Computed values

rock-salt ScN (space group Fm-3m) by PBE => cell volume 92.23 Å³, number of atoms in the cell 8
Zr8Co9Sb8 (space group F-43m) by r2SCAN => cell volume 1810 Å³, number of formula units Z 4
CaBe2Ge2-type SrPd2Sb2 by r2SCAN => cell volume (10 atoms) 234.6 Å³
In4Al3P2Sb5 (space group R3m) by r2SCAN+rVV10 => cell volume (hexagonal axes) 1241 Å³, number of formula units Z 3, volume per atom 29.56 Å³